Computed values

- Sr2P2O2S3 (space group C2/m): DFT (r2SCAN) unit cell volume (18 atoms) 352.4 Å³, volume per atom 19.58 Å³
- zinc-blende GaAs (space group F-43m): PET-OMat-S+D3(BJ) (machine-learned potential) unit cell volume (Z = 4) 183.7 Å³
- Sc2Ge5 (space group Pmmn): DFT (r2SCAN) unit cell volume 257.7 Å³, number of atoms in the cell 14
- NbTiCN (space group P-6m2): LAK unit cell volume 89.69 Å³, number of formula units Z 2
- Tl2SeO3 (space group Cm): DFT (r2SCAN) unit cell volume (Z = 4) 506.2 Å³
- HfAg (space group P4/nmm): revPBE unit cell volume (Z = 2) 80.60 Å³
- SrGe4 (space group P21/m): r2SCAN+rVV10 unit cell volume 249.7 Å³, number of formula units Z 2
- SrMgMnPt2 (space group I-4m2): DFT (PBEsol) (remark: not the ground state) unit cell volume 202.2 Å³, number of atoms in the cell 10, volume per atom 20.22 Å³
- ScHfS (space group P4/nmm): SOGGA11 unit cell volume (6 atoms) 123.0 Å³
- NaGaSiTe4 (space group I-4): r2SCAN+rVV10 unit cell volume 461.0 Å³, number of formula units Z 2
- BaPdRuGe2 (space group I-4m2): rMS-RPBEl unit cell volume (Z = 2) 215.9 Å³
- BaIr2P2 (space group I4/mmm): MS2 unit cell volume (Z = 2) 196.5 Å³